Compound & Symmetry & Method & Remark & Result \\
\hline
La₀.₅₈Sr₀.₄₂O₁.₂₉ glass & - & r2SCAN+rVV10 & a learned potential made the glass & mean Born charge (La) 3.88 e; mean Born charge (O) -2.53 e; mean Born charge (Sr) 2.41 e \\
Zr3CN2 & P63/mmc & DFT-LDA & - & calculated band gap 0.00 eV \\